V4Bi3EuO16 in P-4m2 by r²SCAN => cell volume (24 atoms) 341.3 Å³
Cu2FeGa3O8 in C2/m by r2SCAN+U => cell volume 289.5 Å³, number of formula units Z 2
RuRb2Cl5Br in I4mm by r²SCAN => cell volume (Z = 2) 508.6 Å³
ordered Ba0.75Sr0.25PtTe in C2/m by HSE => cell volume 679.8 Å³, number of atoms in the cell 24
Al4CuCo2Ir in R-3m by HISS (remark: doubtful: the cells may be in different spin or electronic states, so their differences needn't come from the stated change) => cell volume (hexagonal axes) 289.5 Å³, number of atoms in the cell 24, volume per atom 12.06 Å³
epsilon-oxovanadium(V) phosphate in Cc by r²SCAN => cell volume (28 atoms) 326.8 Å³
Sr2ZrNbO6 in P4/mmm by GGA-PBEsol => cell volume (Z = 1) 135.5 Å³, volume per atom 13.55 Å³
C3H3N7S3 in P-1 by r2SCAN+D3(BJ) => cell volume (Z = 2) 433.0 Å³
Sc3GaO6 in R3 by r²SCAN => cell volume (hexagonal axes) 337.4 Å³, number of atoms in the cell 30
AuYO2 in R-3m by r²SCAN => cell volume (hexagonal axes, 12 atoms) 197.9 Å³
Ga3Sc6CdMg2 in Cmmm by HSE => cell volume 492.8 Å³, number of atoms in the cell 24, volume per atom 20.53 Å³
Ni2TaSi2 in I4/mmm by HSEsol => cell volume 123.5 Å³, number of formula units Z 2
PbHF in F-43m by r²SCAN => cell volume 198.2 Å³, number of atoms in the cell 12
C2N3Br3 in P21 by r2SCAN+D4 => cell volume 334.4 Å³, number of atoms in the cell 16
CuLiS2 in Pnnm by GGA-PBEsol => cell volume 128.0 Å³, number of atoms in the cell 8
bct elemental silicon in I4/mmm by LDA => cell volume (8 atoms) 167.5 Å³, volume per atom 20.93 Å³